First-principles data

formula	symmetry	case	functional	longitudinal modulus, as AMSET was given it [GPa]
Zn2TeS	I-42d	temperature: 600, bands: hse06, carriers: holes, doping: 19	strained cells' stresses (r2SCAN+rVV10)	105